Simulation summary

r²SCAN with HSE06 band edges run on Ca2Al2O5 [Ima2], F on O's site, site 8c at 0.01 0.75 0.24, in the growth that favours it most finished: formation energy with the Fermi level at midgap = -0.13 eV
r²SCAN with HSE06 band edges run on Ca3SiO [Imma], H interstitial, defect formation energy minimized over growth conditions (remark: further charges may be stable) finished: formation energy with the Fermi level at midgap = 1.04 eV
r²SCAN with HSE06 band edges run on ferroelectric LiNbO3, Mg atom occupying a Li lattice site, defect formation energy minimized over growth conditions (remark: further charges may be stable) finished: formation energy with the Fermi level at midgap = -1.43 eV
r²SCAN with HSE06 band edges run on high-temperature clinoenstatite (MgSiO3) [C2/c], Mg vacancy, Wyckoff 4e, fractional coordinates (0, 0.74, 0.25), defect formation energy minimized over allowed chemical potentials finished: formation energy with the Fermi level at midgap = 1.20 eV
r²SCAN with HSE06 band edges run on CoGeTe [Pbca], Br atom occupying a Te lattice site, defect formation energy minimized over growth conditions finished: formation energy with the Fermi level at midgap = 1.25 eV
r²SCAN with HSE06 band edges run on Mg5SeS4 [I4/mmm], Li atom occupying a Mg lattice site, Wyckoff 2a (0, 0, 0), at the chemical potential limit that most favors the defect (remark: further charges may be stable) finished: formation energy with the Fermi level at midgap = -0.27 eV
r²SCAN with HSE06 band edges run on Hf3SnO8 [P2], H interstitial, defect formation energy minimized over growth conditions (remark: further charges may be stable) finished: formation energy with the Fermi level at midgap = 0.42 eV
r²SCAN with HSE06 band edges run on RbAlSiO4 [Pna21], B on Si's site, in the growth that favours it most (remark: further charges may be stable) finished: formation energy with the Fermi level at midgap = 1.01 eV
r²SCAN+rVV10 with HSE06 band edges run on Ba3TiS5 [I4/mcm], Cr atom occupying a Ti lattice site, defect formation energy minimized over growth conditions finished: formation energy with the Fermi level at midgap = 0.14 eV
r²SCAN+rVV10 with HSE06 band edges run on Ba2Ge2Te5 [Pna21], F on Te's site, site 4a at 0.08 0.7 0.55, in the growth that favours it most finished: formation energy with the Fermi level at midgap = 1.33 eV
r²SCAN+rVV10 with HSE06 band edges run on CuAu-ordered Ga2SbAs [P-4m2], As on the Sb site, defect formation energy minimized over growth conditions finished: formation energy with the Fermi level at midgap = -0.10 eV
r²SCAN+rVV10 with HSE06 band edges run on Ca6Sb2AsP [P21/c], O atom occupying an As lattice site, defect formation energy minimized over growth conditions (remark: further charges may be stable) finished: formation energy with the Fermi level at midgap = 1.41 eV
r²SCAN+rVV10 with HSE06 band edges run on Mg3TeSe2 [Cc], Al on Mg's site, site 4a at 0.03 0.41 0.02, in the growth that favours it most (remark: further charges may be stable) finished: formation energy with the Fermi level at midgap = -0.12 eV
r²SCAN with HSE06 band edges run on GeS2 [I-42d], Ge on the S site, defect formation energy minimized over growth conditions finished: formation energy with the Fermi level at midgap = 1.38 eV
r²SCAN with HSE06 band edges run on 2H-AgCoO2, Co self-interstitial, defect formation energy minimized over growth conditions (remark: further charges may be stable) finished: formation energy with the Fermi level at midgap = 4.31 eV
r²SCAN with HSE06 band edges run on Hf3GeO8 [I-42m], Hf vacancy, Wyckoff 2a (0, 0, 0), at the chemical potential limit that most favors the defect (remark: further charges may be stable) finished: formation energy with the Fermi level at midgap = 1.24 eV
r²SCAN+rVV10 with HSE06 band edges run on LiCaYBr6 [P-31c], La atom occupying a Ca lattice site, defect formation energy minimized over growth conditions (remark: further charges may be stable) finished: formation energy with the Fermi level at midgap = -0.65 eV
r²SCAN+rVV10 with HSE06 band edges run on Mg2Cd3TeS4 [I-4m2], Mg vacancy, in the growth that favours it most (remark: further charges may be stable) finished: formation energy with the Fermi level at midgap = 1.63 eV
r²SCAN with HSE06 band edges run on Hg2ZnS3 [Cmc21], S vacancy, 8b lattice site, (x, y, z) = (0.16, 0.18, 0.39), growth limit where this defect forms most easily finished: formation energy with the Fermi level at midgap = 0.78 eV
r²SCAN with HSE06 band edges run on In3PO4 [P63], H interstitial, defect formation energy minimized over growth conditions finished: formation energy with the Fermi level at midgap = 1.49 eV
r²SCAN with HSE06 band edges run on CaPt3O6 [Cmmm], F atom occupying an O lattice site, 4j site at (0, 0.16, 0.5), most favorable growth conditions for the defect (remark: further charges may be stable) finished: formation energy with the Fermi level at midgap = 2.10 eV
r²SCAN+rVV10 with HSE06 band edges run on GaAl4Sb5 [Imm2], Al on the Ga site, defect formation energy minimized over growth conditions finished: formation energy with the Fermi level at midgap = -0.01 eV
r²SCAN with HSE06 band edges run on Cu6Zn3Sn3Se4S8 [Cm], Al atom occupying a Zn lattice site, Wyckoff 2a (0.18, 0, 0.84), at the chemical potential limit that most favors the defect finished: formation energy with the Fermi level at midgap = 0.53 eV
r²SCAN with HSE06 band edges run on Cd5OS4 [I-4m2], F atom occupying an O lattice site, defect formation energy minimized over growth conditions (remark: further charges may be stable) finished: formation energy with the Fermi level at midgap = -0.75 eV